First-principles data

Formula  Symmetry  System  Functional  Os isomer shift relative to a ¹⁸⁹Ir source [mm/s]
Cs3RbOs2O8  P-3m1, no. 164  Mössbauer hyperfine parameters of 189Os  r²SCAN  -1.53
AcOs2Si2  I4/mmm, no. 139  Mössbauer hyperfine parameters of 189Os  r²SCAN  0.24